Calculated properties

1. Ti3TeSe2 (C2/m): r²SCAN+D3(BJ) unit cell volume (24 atoms) 475.9 Å³, volume per atom 19.83 Å³
2. SrHfO3 (R-3c): DFT (PBE) conventional cell volume (hexagonal axes) 420.3 Å³, number of formula units Z 6, volume per atom 14.01 Å³
3. InP (P42/mnm): Vashishta (force field) unit cell volume (8 atoms) 220.5 Å³, volume per atom 27.56 Å³
4. Sn2P2S6 (P1): r²SCAN+rVV10 conventional cell volume 244.2 Å³, number of atoms in the cell 10
5. As2Se3 (Pnma): HSE06 hybrid DFT unit-cell volume 535.6 Å³, number of formula units Z 4, volume per atom 26.78 Å³
6. Mg2PdIn (P63/mmc): r2SCAN meta-GGA unit cell volume 158.5 Å³, number of atoms in the cell 8
7. MoPt2 (Immm): HSEsol+SOC unit-cell volume (6 atoms) 87.55 Å³
8. Rb2TlCuF6 (Fm-3m): r2SCAN meta-GGA cell volume 683.6 Å³, number of atoms in the cell 40
9. ScIrFeB2 (I-4m2): HSE06 hybrid DFT conventional cell volume 115.3 Å³, number of formula units Z 2
10. LaUO4 (Fddd): r2SCAN meta-GGA volume of the unit cell 684.0 Å³, number of formula units Z 8
11. zircon-type ErVO4: r2SCAN meta-GGA cell volume (24 atoms) 310.6 Å³
12. NaLaRu2O6 (Amm2): DFT (PBE) unit-cell volume 239.1 Å³, number of formula units Z 2
13. PdCoSi4 (R-3m): PET-OMat-S (machine-learned potential) cell volume (hexagonal axes) 259.4 Å³, number of atoms in the cell 18
14. HfSi3O8 (P3): CHGNet 0.3.0 (machine-learned potential) unit-cell volume 224.5 Å³, number of formula units Z 1
15. YbMgGe (Pnma): DFT (PBEsol) volume of the unit cell (12 atoms) 261.0 Å³
16. Co2Al3Si (Pn-3m): r2SCAN meta-GGA cell volume V (Z = 2) 168.9 Å³
17. Al6As5Sb (Pm): r2SCAN meta-GGA volume of the unit cell 286.9 Å³, number of formula units Z 1, volume per atom 23.91 Å³
18. AgZn2AlTe4 (I-42m): r2SCAN meta-GGA volume of the conventional unit cell (16 atoms) 474.6 Å³
19. Hf2TaNiSi4 (Pm): MACE-MPA-0 (machine-learned potential) unit cell volume (Z = 1) 123.0 Å³, volume per atom 15.38 Å³
20. Ti3SSe3Te2 (P3m1): rVV10 conventional cell volume (Z = 1) 214.8 Å³
21. α-Sn (Fd-3m): BEEF-vdW cell volume (8 atoms) 303.2 Å³
22. TaTi2C2 (P63/mmc): DFT (PBEsol) cell volume V (10 atoms) 124.8 Å³
23. GaBN2 (Amm2): r²SCAN+rVV10 unit cell volume (24 atoms) 262.9 Å³
24. Y3C (Immm): r²SCAN+rVV10 unit cell volume 206.2 Å³, number of atoms in the cell 8
25. Cr2SeSI2 (P21/m): r²SCAN+rVV10 conventional cell volume (12 atoms) 318.7 Å³, volume per atom 26.56 Å³
26. SrAl2PbO6 (P4/mmm): MACE-MPA-0 (machine-learned potential) volume of the unit cell (Z = 1) 113.4 Å³, volume per atom 11.34 Å³
27. SrSnO3 (Imma): rigid-ion Morse (force field) cell volume (Z = 4) 267.7 Å³
28. ordered HgSn0.5Ge0.5As1.5P0.5 (P1): r2SCAN meta-GGA volume of the conventional unit cell 209.3 Å³, number of atoms in the cell 8
29. cubic SbK3 (Fm-3m): DFT (PBE) unit cell volume (16 atoms) 614.5 Å³
30. Au7Mn2 (P-31m): r2SCAN meta-GGA (remark: not the ground state) unit-cell volume (Z = 1) 155.5 Å³
31. BaMoAgP3 (P-1): r2SCAN meta-GGA cell volume (48 atoms) 1008 Å³
32. Ta (Im-3m): LAK unit cell volume (2 atoms) 38.02 Å³